| compound | space group | system | theory | calculated bandgap energy [eV] |
|---|---|---|---|---|
| tetragonal Zr₂VCN₂ | I4mm | in the unit cell of Ti₂VCN₂ | DFT (PBE) | 0.00 |
| orthorhombic Ta₂Nb₃CN₄ | Amm2 | - | DFT (PBE) | 0.00 |
| rhombohedral SiGe₃ | R3m | (112̄0)-oriented surface, 4.0 Å thick hydrogen-passivated film | HSE06@PBE | 2.65 |